Computed values

FeInV2O8 [#12] by r²SCAN+U → unit cell volume (Z = 2) 305.8 Å³
GeZr2S3Se3 [#156] by vdW-DF2 → cell volume 233.4 Å³, number of atoms in the cell 9, volume per atom 25.93 Å³
NiAsS3 [#12] by r²SCAN+rVV10 → unit cell volume (Z = 4) 386.8 Å³
Zn2BC2 [#139] by optB86b-vdW → unit cell volume (10 atoms) 106.8 Å³, volume per atom 10.68 Å³
Nb7Ru [#139] by DFT-r2SCAN → volume of the unit cell (Z = 2) 277.3 Å³
LiAsF6·H2O [#74] by r²SCAN+rVV10 → volume of the conventional unit cell (44 atoms) 460.2 Å³
AuCl [#141] by optB86b-vdW → volume of the conventional unit cell (16 atoms) 397.1 Å³, volume per atom 24.82 Å³
BaBOF3 [#92] by DFT-r2SCAN → cell volume V (Z = 8) 611.0 Å³
SrPd2Bi2 [#11] by r²SCAN+rVV10 → unit-cell volume 251.8 Å³, number of atoms in the cell 10
ordered Hf0.25Ti0.75O2 [#121] by MACE-MPA-0 (machine-learned potential) → volume of the unit cell 254.5 Å³, number of atoms in the cell 24, volume per atom 10.60 Å³
RuHBrCl6 [#5] by r²SCAN+rVV10 → unit cell volume 457.7 Å³, number of atoms in the cell 18, volume per atom 25.43 Å³
ScMoN3 [#63] by DFT-PBEsol → volume of the unit cell 237.1 Å³, number of atoms in the cell 20, volume per atom 11.85 Å³
Li2PbSi [#216] by vdW-DF-cx → unit cell volume 331.8 Å³, number of formula units Z 4
Mn3FeAl4 [#123] by DFT-r2SCAN → unit cell volume (Z = 1) 109.0 Å³, volume per atom 13.62 Å³
Cr2GaC [#194] by DFT-r2SCAN → unit-cell volume (8 atoms) 94.88 Å³
CuPt3 [#123] by SCAN+rVV10 → unit cell volume 55.46 Å³, number of formula units Z 1